quartz (silica) in P3121
functional: SevenNet-l3i5+D3(BJ) (machine-learned potential)
unit cell volume (Z = 3): 113.6 Å³

Rb2AsI5 in I4mm
functional: DFT (LDA)
unit cell volume (16 atoms): 675.6 Å³

Fe2MnNi in P4/mmm
functional: DFT-PBEsol
remark: doubtful
unit cell volume (12 atoms): 126.4 Å³

CaO4SnSr in Pmc21
functional: DFT-PBEsol
unit cell volume: 193.0 Å³
number of atoms in the cell: 14
volume per atom: 13.78 Å³

O3PbTl4 in R-3m
functional: optB86b-vdW
unit cell volume (hexagonal axes): 529.0 Å³
number of atoms in the cell: 24

In2NiSe4 in P-3m1
functional: r2SCAN+rVV10
unit cell volume (Z = 1): 177.9 Å³

silicon monoselenide (SiSe) in P63mc
functional: DFT-HSE06
unit cell volume (Z = 2): 132.0 Å³
volume per atom: 33.00 Å³

rocksalt hafnium carbide in Fm-3m
functional: DFT-r2SCAN
unit cell volume: 99.93 Å³
number of atoms in the cell: 8

CaFeCoAs2 in I-4m2
functional: DFT-r2SCAN
unit cell volume (10 atoms): 176.1 Å³
volume per atom: 17.61 Å³

Ba2F6Pb in Immm
functional: DFT-HSE06
unit cell volume (18 atoms): 344.0 Å³
volume per atom: 19.11 Å³

Al2In3P3Sb2 in Imm2
functional: DFT-r2SCAN
unit cell volume (20 atoms): 538.4 Å³

MnTe2 in Pnnm
functional: DFT-r2SCAN
unit cell volume: 171.7 Å³
number of formula units Z: 2

cesium silver antimony chloride double perovskite in Fm-3m
functional: r2SCANh
unit cell volume (Z = 4): 1226 Å³
volume per atom: 30.65 Å³

MgHF in C2/m
functional: DFT-HSE06
unit cell volume: 551.5 Å³
number of formula units Z: 12

Al2Mn in Fddd
functional: DFT-r2SCAN
remark: doubtful
unit cell volume (Z = 8): 338.5 Å³

1T-tantalum diselenide
functional: optB88-vdW
unit cell volume (Z = 1): 68.32 Å³
volume per atom: 22.77 Å³

B3P2Sb in Imm2
functional: DFT-PBEsol
unit cell volume: 160.2 Å³
number of atoms in the cell: 12

zincblende cadmium sulfide
functional: Stillinger-Weber (force field)
unit cell volume (Z = 4): 198.7 Å³

Ce3I3Si in I4132
functional: DFT-r2SCAN
unit cell volume: 2003 Å³
number of atoms in the cell: 56

Cs2CaThS4 in P2/m
functional: r2SCAN+rVV10
unit cell volume (8 atoms): 244.4 Å³

cadmium selenide (CdSe) in R3m
functional: DFT-r2SCAN
unit cell volume (hexagonal axes, Z = 9): 519.4 Å³

Ga4NSb3 in Pmm2
functional: DFT-PBEsol
unit cell volume (8 atoms): 185.6 Å³
volume per atom: 23.20 Å³

FePd6Sn in Fm-3m
functional: DFT-r2SCAN
unit cell volume: 487.7 Å³
number of formula units Z: 4

HfMo2N3 in P-6m2
functional: DFT-r2SCAN
unit cell volume (Z = 2): 127.3 Å³